When B2 NiMn (Pm-3m) is calculated with r²SCAN, the density of states N(E) averaged over approximately E_F ± 0.2 eV is 0.533 states/eV per atom, the average Fermi velocity is 4.160 10⁵ m/s, the spin polarisation in the vicinity of the Fermi level is -39.80 % and the largest single-site spin moment (m_max) is 3.879 μ_B.
When cubic Nb3Ru (Pm-3n) (+0.5% uniaxial strain along [111]) is calculated with SG4, the density of states N(E) averaged over approximately E_F ± 0.2 eV is 0.717 states/eV per atom.
We ran WC on PbVO2H (P4/mmm) (remark: not the ground state) and found that its density of states N(E) averaged over approximately E_F ± 0.2 eV is 0.491 states/eV per atom, its spin polarisation in the vicinity of the Fermi level is 64.12 % and its largest single-site spin moment (m_max) is 1.362 μ_B.
When Ti4Fe (I4/m) is calculated with BEEF-vdW, the density of states N(E) averaged over approximately E_F ± 0.2 eV is 1.346 states/eV per atom.
We ran LDA on a (110)-oriented surface of monoclinic W5Cr (C2/m) (8.9 Å film) and found that its density of states N(E) averaged over approximately E_F ± 0.2 eV is 0.863 states/eV per atom.
We ran LDA on D022 niobium trialuminide (-2.4% biaxial strain in the (110) plane) and found that its density of states N(E) averaged over approximately E_F ± 0.2 eV is 0.151 states/eV per atom, its average Fermi velocity is 2.923 10⁵ m/s, its strain-induced change in total energy is 21.11 meV atom⁻¹ and its average in-plane normal stress (+ tensile, − compressive) is -9.498 GPa.
We ran r2SCAN+rVV10 on a 2D sheet of orthorhombic dicopper telluride (Cmcm) (1 layer) and found that its density of states N(E) averaged over approximately E_F ± 0.2 eV is 0.467 states/eV per atom.
We ran HSE06 on tetragonal WNi8 (I4/mmm) (-2.4% uniaxial strain along [100]) and found that its density of states N(E) averaged over approximately E_F ± 0.2 eV is 0.520 states/eV per atom, its strain-induced change in total energy is 5.599 meV atom⁻¹ and its uniaxial stress (+ tensile, − compressive) is -7.398 GPa.
We ran PBEsol on trigonal NiCuSb2 (P-3m1) (+2% biaxial strain in the (11-20) plane, other dimensions held) and found that its density of states N(E) averaged over approximately E_F ± 0.2 eV is 0.394 states/eV per atom, its average Fermi velocity is 7.154 10⁵ m/s, its strain-induced change in total energy is 10.31 meV atom⁻¹ and its average in-plane normal stress (+ tensile, − compressive) is 4.324 GPa.
When Ta2SiGe3 (Cm) (on the lattice of Mo2SiGe3) is calculated with HISS+SOC, the density of states N(E) averaged over approximately E_F ± 0.2 eV is 0.196 states/eV per atom.
We ran MS2 on cubic NbPt3 (Pm-3m) (on the lattice of NbIr3) and found that its density of states N(E) averaged over approximately E_F ± 0.2 eV is 1.237 states/eV per atom and its average Fermi velocity is 2.709 10⁵ m/s.
When trigonal RhCo4Ni (P3m1) is calculated with r²SCAN, the density of states N(E) averaged over approximately E_F ± 0.2 eV is 0.806 states/eV per atom, the spin polarisation in the vicinity of the Fermi level is -64.34 % and the largest single-site spin moment (m_max) is 2.049 μ_B.
We ran vdW-DF-cx on tetragonal La2Au3Al4Ge (P-4m2) (-1% uniaxial strain along [100]) and found that its density of states N(E) averaged over approximately E_F ± 0.2 eV is 0.386 states/eV per atom.
When C54-titanium disilicide (+1.5% shear strain between [100] and [001]) is calculated with HSE06, the density of states N(E) averaged over approximately E_F ± 0.2 eV is 0.267 states/eV per atom.
We ran r²SCAN on B2 TiRu (Pm-3m) (+2.25% shear strain between [110] and [001]) and found that its density of states N(E) averaged over approximately E_F ± 0.2 eV is 0.223 states/eV per atom, its average Fermi velocity is 7.446 10⁵ m/s, its strain-induced change in total energy is 2.158 meV atom⁻¹ and its tangential stress is 2.060 GPa.
When orthorhombic AgCuAl2 (Pmmm) is calculated with HSE06, the density of states N(E) averaged over approximately E_F ± 0.2 eV is 0.257 states/eV per atom and the average Fermi velocity is 11.46 10⁵ m/s.
We ran r2SCAN+D3(BJ) on trigonal diindium selenide (P-3m1) (on the lattice of In2Te) and found that its density of states N(E) averaged over approximately E_F ± 0.2 eV is 0.208 states/eV per atom.
When cubic HfPdNiGa (F-43m) is calculated with SCAN, the density of states N(E) averaged over approximately E_F ± 0.2 eV is 0.590 states/eV per atom and the average Fermi velocity is 4.188 10⁵ m/s.
We ran HSE06 on trigonal TaRu4CN4 (P3m1) and found that its density of states N(E) averaged over approximately E_F ± 0.2 eV is 0.531 states/eV per atom.
We ran HSE06 on a (001)-oriented surface of orthorhombic Ir2RhAl8 (Immm) (5.7 Å film) and found that its density of states N(E) averaged over approximately E_F ± 0.2 eV is 0.300 states/eV per atom.
We ran PBEsol on monoclinic Ga2FeAsS3 (Cm) (on the lattice of Ga2AlAsS3) and found that its density of states N(E) averaged over approximately E_F ± 0.2 eV is 0.627 states/eV per atom, its spin polarisation in the vicinity of the Fermi level is -26.46 % and its largest single-site spin moment (m_max) is 2.928 μ_B.
We ran PBEsol on the (11-20) surface of Mg3La2Zn3 (R3m) (12.5 Å film) and found that its density of states N(E) averaged over approximately E_F ± 0.2 eV is 0.649 states/eV per atom.
When a (110) surface slab of Ti2NbRu3 (about 9 Å thick ({110} on the underlying cubic axes)) is calculated with HSE06, the density of states N(E) averaged over approximately E_F ± 0.2 eV is 0.421 states/eV per atom.
We ran SOGGA on monoclinic AgCu2Ga5 (Cm) and found that its density of states N(E) averaged over approximately E_F ± 0.2 eV is 0.296 states/eV per atom.
We ran HSE06+D3(BJ) on As2Te5 (C2/m) (+1% biaxial strain in the (100) plane) and found that its density of states N(E) averaged over approximately E_F ± 0.2 eV is 0.051 states/eV per atom.
When a (100)-oriented surface of tetragonal Sc2Cu2In (P4/mbm) (14.3 Å film) is calculated with r2SCAN+D3(BJ)+SOC, the density of states N(E) averaged over approximately E_F ± 0.2 eV is 0.807 states/eV per atom.
When cubic Au6MgAl (Fm-3m) is calculated with r²SCAN, the density of states N(E) averaged over approximately E_F ± 0.2 eV is 0.294 states/eV per atom.
We ran r²SCAN on tetragonal Y2ZrIr3 (P4/mmm) (+2% biaxial strain in the (001) plane, other dimensions held) (remark: doubtful) and found that its density of states N(E) averaged over approximately E_F ± 0.2 eV is 0.543 states/eV per atom and its strain-induced change in total energy is 15.47 meV atom⁻¹.
When trigonal Ga3AlN2Sb2 (P3m1) is calculated with rVV10, the density of states N(E) averaged over approximately E_F ± 0.2 eV is 0.253 states/eV per atom.
When hexagonal Ti2RuNiAl2 (P-6m2) is calculated with OFR2, the density of states N(E) averaged over approximately E_F ± 0.2 eV is 0.733 states/eV per atom.
When orthorhombic Sr2Au (Pnnm) (+2.4% biaxial strain in the (010) plane, other dimensions held) is calculated with r²SCAN, the density of states N(E) averaged over approximately E_F ± 0.2 eV is 0.595 states/eV per atom, the strain-induced change in total energy is 6.693 meV atom⁻¹ and the average in-plane normal stress (+ tensile, − compressive) is 0.993 GPa.
We ran v2-sregTM on Ni2In3 (P-3m1) (-1.5% uniaxial strain along [11-20]) and found that its density of states N(E) averaged over approximately E_F ± 0.2 eV is 0.334 states/eV per atom.